DFT results

Within DFT (r2SCAN), Pb₂Hg₂Se₃Te (space group P3m1) is found to have a volume of the unit cell of 283.8 Å³ and a number of formula units Z of 1.
Within DFT (PBEsol), Ba₄PO (space group P2/m) is found to have a volume of the conventional unit cell of 231.9 Å³, a number of formula units Z of 1 and a volume per atom of 38.65 Å³.
K₂TaBiO₆ (space group P4/mmm) was studied in DFT (PBE), where its volume of the unit cell (Z = 1) equals 141.5 Å³.
CrNbF₆ (space group I4/mmm) was studied in DFT (PBE), where its unit cell volume (16 atoms) equals 283.0 Å³.
CeB₆ (space group Pm3̄m) was studied in MACE-MPA-0 (machine-learned potential), where its unit cell volume equals 69.84 Å³ and its number of formula units Z equals 1.
Within MACE-MPA-0 (machine-learned potential), ZrPtNi₂Si₄ (space group Pm) is found to have a cell volume V of 118.0 Å³ and a number of atoms in the cell of 8.
Within DFT (PBEsol), BaMgAgGa (space group R3m) is found to have a volume of the unit cell (hexagonal axes, Z = 3) of 328.4 Å³ and a volume per atom of 27.37 Å³.
Within r2SCAN+U, Cu₄VCl₆F (space group Cm) is found to have a unit cell volume (48 atoms) of 1015 Å³.